We ran non-SCC DFTB (tight binding) on α-quartz SiO₂ and found that its unit cell volume (Z = 3) is 110.7 Å³.
We ran r2SCAN+rVV10 on CaIBr (Pnma) and found that its unit cell volume is 431.3 Å³ and its number of formula units Z is 4.
When LaBiAl₂O₆ (I4̄2m) is calculated with r2SCAN, the unit cell volume (Z = 2) is 216.0 Å³.
When Sc₂O (P3̄m1) is calculated with r2SCAN, the unit cell volume (3 atoms) is 47.03 Å³.